Calculated properties

- AgY2PSe2 (P-3m1): r²SCAN cell volume V 142.6 Å³, number of atoms in the cell 6
- 1T-PtSe2 (P-3m1): LDA cell volume V 59.32 Å³, number of atoms in the cell 3, volume per atom 19.77 Å³
- trigonal Mg6Rh2Pd (P-3m1): PET-OMAD-S (machine-learned potential) cell volume V (Z = 1) 149.7 Å³
- tetragonal EuAuTeF (P4/nmm): HSE cell volume V 178.3 Å³, number of atoms in the cell 8, volume per atom 22.28 Å³
- tetragonal Sr2HfMnO6 (P4/mmm): MACE-MPA-0 (machine-learned potential) (remark: not the ground state) cell volume V 130.0 Å³, number of formula units Z 1
- tetragonal Li2BeF4 (I-42m): r2SCANh cell volume V (Z = 2) 139.7 Å³, volume per atom 9.980 Å³
- Hf3Te2 (P-3m1): optB86b-vdW cell volume V 125.5 Å³, number of atoms in the cell 5
- tetragonal Hf4TaSb4 (I4/m): GGA-PBEsol cell volume V 416.8 Å³, number of atoms in the cell 18
- Cd4S2SeTe (R3m): GGA-PBE cell volume V (hexagonal axes, 24 atoms) 707.2 Å³
- monoclinic BaScBr5 (C2/c): r2SCAN+rVV10 cell volume V 877.2 Å³, number of formula units Z 4
- MnP-type RuAs: SevenNet-l3i5 (machine-learned potential) cell volume V 124.2 Å³, number of atoms in the cell 8, volume per atom 15.53 Å³
- orthorhombic Ba2Au3Sb (Fmmm): r²SCAN cell volume V (48 atoms) 1440 Å³, volume per atom 30.01 Å³
- orthorhombic RbGa4As2 (Cmce): r2SCAN+rVV10 cell volume V 700.8 Å³, number of formula units Z 4
- monoclinic SnSi2O6 (C2): GGA-PBEsol cell volume V (18 atoms) 254.7 Å³
- monoclinic CdN3 (P2_1/c): PET-OMat-S+D3(BJ) (machine-learned potential) cell volume V 239.4 Å³, number of atoms in the cell 16
- tetragonal URhSn5 (P4/mmm): LDA cell volume V 154.7 Å³, number of formula units Z 1, volume per atom 22.10 Å³
- Sr2SiTeSe3 (P21/m): PET-MAD-S 1.6 (machine-learned potential) cell volume V 409.5 Å³, number of formula units Z 2, volume per atom 29.25 Å³
- TaNbAl6 (Cmmm): r²SCAN cell volume V 753.5 Å³, number of formula units Z 6
- tetragonal RuCoGeSi (P4mm): SevenNet-0 (machine-learned potential) cell volume V (4 atoms) 49.61 Å³
- tetragonal Rb2MoCl4Br2 (I4/mmm): HSE cell volume V (18 atoms) 570.9 Å³, volume per atom 31.72 Å³
- NiAu3Bi8 (R-3): r2SCAN+rVV10 cell volume V (hexagonal axes, Z = 3) 952.9 Å³
- TiSe2 (P21/m): HISS cell volume V (6 atoms) 141.4 Å³
- tetragonal HfAg (P4/nmm): GGA-PBE cell volume V 78.92 Å³, number of atoms in the cell 4, volume per atom 19.73 Å³
- Zn5S4Se (R3m): Stillinger-Weber (force field) cell volume V (hexagonal axes, 30 atoms) 613.0 Å³
- hexagonal La3TiO6 (P-62m): PET-OMat-S (machine-learned potential) cell volume V (Z = 1) 203.9 Å³
- tetragonal K2MnF5 (P4/mmm): r2SCAN+U+rVV10 cell volume V 132.7 Å³, number of formula units Z 1, volume per atom 16.59 Å³
- kawazulite (Bi2SeTe2): MACE-MPA-0+D3(BJ) (machine-learned potential) cell volume V (hexagonal axes, Z = 3) 481.1 Å³, volume per atom 32.07 Å³
- monoclinic Ca2Hg2Zn3S7 (Cm): HSE cell volume V (Z = 2) 684.7 Å³
- rhombohedral Ge7Si5 (R3): GFN1-xTB (tight binding) cell volume V (hexagonal axes, 36 atoms) 840.6 Å³
- cubic IrMnCoSi (F-43m): r²SCAN cell volume V (Z = 4) 197.8 Å³, volume per atom 12.36 Å³
- triclinic Ge2HfSiN4O2 (P1): SevenNet-l3i5 (machine-learned potential) cell volume V 151.2 Å³, number of formula units Z 1
- 15R-ZnS: MACE-MPA-0 (machine-learned potential) cell volume V (hexagonal axes, 30 atoms) 606.9 Å³, volume per atom 20.23 Å³